Calculated properties

Formula; Symmetry; Theory; Number of electrons in occupied 6d states per U atom; Occupied U 6d band center relative to the valence band maximum [eV]; Number of electrons in occupied 5f states per U atom; Occupied U 5f band center relative to the valence band maximum [eV]; Number of electrons in occupied 3p states per P atom; Occupied P 3p band center relative to the valence band maximum [eV]
Mg2UO10P2; C2/m; DFT (r2SCAN); 1.7; -3.69; 2.5; -2.06; 1.0; -4.93